DFT results

SrI2 (space group Pca21) by r²SCAN+rVV10 => volume of the unit cell (Z = 4) 501.1 Å³
Ge4Si5C3 (space group Pm) by HSE06 => unit cell volume (Z = 1) 190.9 Å³
Li3Ga2 (space group R-3m) by PBE => unit cell volume (hexagonal axes) 229.0 Å³, number of formula units Z 3
Cs2NpBr5Cl (space group I4mm) by r²SCAN+U => cell volume 688.9 Å³, number of atoms in the cell 18
Y2IrAuC (space group P4/mmm) by r2SCAN => unit cell volume (5 atoms) 96.25 Å³
NaSrBr3 (space group P63mc) by PBEsol => unit cell volume 346.0 Å³, number of atoms in the cell 10
Pb2Sn2SeTe3 (space group Pmmm) by PBEsol => cell volume V 248.5 Å³, number of atoms in the cell 8
AgSiF6 (space group P-1) by r2SCAN => conventional cell volume 96.88 Å³, number of atoms in the cell 8